Computed values

PdPtHfS6 [No. 8] | optB86b-vdW | conventional cell volume: 359.5 Å³ | number of formula units Z: 2
Na2InSbI5Br [No. 1] | r2SCAN | unit cell volume: 399.3 Å³ | number of formula units Z: 1
BaLaO2I [No. 107] | r2SCAN | volume of the conventional unit cell: 260.3 Å³ | number of formula units Z: 2
NaSc9N9 [No. 123] | r2SCAN | unit cell volume (19 atoms): 233.1 Å³ | volume per atom: 12.27 Å³
Rb4CaCe3S8 [No. 166] | r2SCAN+rVV10 | unit cell volume (hexagonal axes): 1378 Å³ | number of formula units Z: 3 | volume per atom: 28.71 Å³
TiVNi2SiGe3 [No. 12] | MACE-MPA-0 (machine-learned potential) | volume of the unit cell (Z = 2): 214.0 Å³ | volume per atom: 13.37 Å³
Fe5Ni [P-6m2] | MACE-MPA-0 (machine-learned potential) (remark: not the ground state) | unit cell volume (Z = 1): 69.08 Å³ | volume per atom: 11.51 Å³
HfWNbC3 [P3m1] | PET-OMat-S (machine-learned potential) | unit-cell volume (6 atoms): 68.55 Å³
Cu3Ta2O8 [P-1] | PBEsol | cell volume: 149.4 Å³ | number of atoms in the cell: 13
MoTiS4 [P-4m2] | PBEsol | unit-cell volume: 102.7 Å³ | number of atoms in the cell: 6 | volume per atom: 17.11 Å³
B5P2BiSb2 [No. 160] | r2SCAN | volume of the unit cell (hexagonal axes, Z = 3): 479.4 Å³
Y6AsP4Bi [No. 12] | MACE-MPA-0 (machine-learned potential) | unit cell volume (24 atoms): 588.1 Å³
vanadium(IV) oxyfluoride [No. 63] | r2SCAN+U+rVV10 | conventional cell volume: 188.0 Å³ | number of formula units Z: 4
Sn2SiGe2 [R3m] | PBEsol | unit cell volume (hexagonal axes): 801.6 Å³ | number of formula units Z: 6
CaLa2O2F4 [I4/mmm] | r2SCAN+rVV10 | unit-cell volume (18 atoms): 272.9 Å³
Cr2WCo5 [No. 65] | PBEsol | unit-cell volume: 174.8 Å³ | number of formula units Z: 2
WMo3 [Cmmm] | r2SCAN | unit cell volume: 125.8 Å³ | number of formula units Z: 2 | volume per atom: 15.72 Å³
TiNb2WC4 [R3m] | PET-OMAD-S (machine-learned potential) | unit cell volume (hexagonal axes, Z = 3): 252.8 Å³ | volume per atom: 10.53 Å³
ordered Sn0.25Si0.75O2 [No. 156] | r2SCAN | unit-cell volume (12 atoms): 232.3 Å³
Ag2ZrTeO6 [No. 148] | r2SCAN | unit cell volume (hexagonal axes): 369.0 Å³ | number of formula units Z: 3 | volume per atom: 12.30 Å³
C16H12Te2 [P21] | rVV10 | unit cell volume: 698.8 Å³ | number of formula units Z: 2
Mg4Pt2InAl [P-6m2] | PET-OMAD-S (machine-learned potential) | unit cell volume (8 atoms): 148.0 Å³
PoOI2 [No. 11] | r2SCAN+rVV10 | volume of the conventional unit cell: 254.1 Å³ | number of atoms in the cell: 8
In2TaNbO8 [No. 3] | PBEsol | unit cell volume: 144.2 Å³ | number of atoms in the cell: 12 | volume per atom: 12.02 Å³